formula  space group  case  functional  remark  result
AlTi3  Pmmn  -  r2SCAN  -  total magnetic moment per atom 0.00 μB/atom
C4H7LiO2  P2_1/c  -  r2SCAN+rVV10 and r2SCAN  -  electron Fröhlich coupling constant 3.68; stabilisation energy of the electron polaron 209 meV; average LO phonon energy 54 meV
MnGdSi  P4/nmm  -  r2SCAN  -  electronic density of states at the Fermi level N(E_F) 0.37 per eV per atom
Mo6NiTa2  C2/m  -  EAM (force field)  without LO-TO splitting  maximum zone-center phonon frequency (no LO-TO splitting) 251 1/cm
IrTh3Se2  Immm  -  r2SCAN  -  compression modulus 84 GPa
Sr2Fe2Ge2N  C2/m  -  r2SCAN  -  normalized volume derivative of the magnetic moment, (V/M)(dM/dV) 0.38; incompressibility K 52.7 GPa
Ni2PtCo  P4/mmm  -  MACE-MPA-0 (machine-learned potential)  -  lowest q = 0 optical phonon frequency ν_opt (minus sign if imaginary) 133.0 1/cm
YPt6B2  P6/mmm  -  r2SCAN  -  compression modulus 195 GPa
Ga6Al5ScLa3  F222  -  MACE-MPA-0 (machine-learned potential)  -  compression modulus 76 GPa
Sr3PoSe2  P-3m1  -  r2SCAN+rVV10  -  ab-plane effective electron mass 0.38 m_0; electron effective mass along c 0.40 m_0
In4As3P  Pmm2  at 300 K  r2SCAN+rVV10  -  Λ_median of heat-carrying phonons 700 nm; median speed of heat-carrying phonons 2.3 km s⁻¹; median relaxation time of heat-carrying phonons 310 ps
Mn2NiS4  Fd-3m  -  r2SCAN  metallic, and in good metals electrons carry most of the heat  B/G 1.93; longitudinal sound velocity v_L 5.59 km s⁻¹; sound velocity v_T (shear mode) 3.09 km s⁻¹; average acoustic velocity 3.45 km s⁻¹; Debye characteristic temperature 400 K; κ_L,min 1.0 W/m·K
BiKO3  Fd-3m  -  r2SCAN  -  total magnetic moment per atom 0.00 μB/atom
NbLuO4  P2/c  substitutional titanium on the niobium site  HSE06  -  charge-state transition level (+/−) referenced to the VBM 1.07 eV; charge-state transition level (+/−) under the CBM 3.90 eV
Hf0.733Zr0.267S3  P2_1/m  random solid solution  HSE06  -  theoretical energy band gap 1.96 eV
Sr5As2S2  P-4m2  -  r2SCAN  -  density 3.89 g cm⁻³; decomposition energy (negative if stable) 69 meV atom⁻¹; cohesive energy (E_coh) 4.07 eV/atom